| crystal | space group | method | Pt–Si nearest-neighbor distance [Å] | Ir–Si nearest-neighbor distance [Å] | Y–Pt nearest-neighbor distance [Å] |
|---|---|---|---|---|---|
| YIrPtSi2 | P4/nmm | r²SCAN | 2.41 | 2.42 | 3.14 |